First-principles data

r²SCAN+rVV10 run on Cs6H3ClF2 (C2/m) finished: electron effective mass m* = 0.65 m0
LDA run on CdZrCu4 (F-43m) finished: D(E) averaged from about 0.2 eV below to about 0.2 eV above EF = 0.229 states/eV per atom
r²SCAN+U run on cobaltaustinite (CaCo(AsO4)(OH)) finished: rate of change of the band gap with pressure = -5.9 meV/GPa, calculated band-gap deformation potential dE_g/d ln V = 0.58 eV, calculated direct-gap volume deformation potential aV = 0.76 eV, d ln M/d ln V = 0.00, incompressibility K = 97.7 GPa
r2SCAN run on rhombohedral BaCa3Ge8 (R32, rhombohedral), -4.5% uniaxial strain parallel to [0001] finished: lowest zone-centre optic mode frequency (negative when imaginary) = -52.82 1/cm
r2SCAN run on Rb2SrCr2O8 (R-3m), (01-12) surface, ending in O over Rb, from the bulk band edges finished: surface IP = 6.96 eV
PBEsol run on Cu2S3 (Fdd2) finished: formation energy = -0.09 eV atom⁻¹
r2SCAN run on cristobalite-type BAsO4, 600 K finished: κ_lat (a axis) = 17 W/m·K, lattice thermal conductivity along [010] = 17 W/m·K, κ_lat (c axis) = 14 W/m·K
PBEsol run on hexagonal CaRh6Ge3Sb (P-6m2, hexagonal), Sn dopant on a Ge site, sublattice concentration 1/9 finished: substitution energy E_sub = 0.53 eV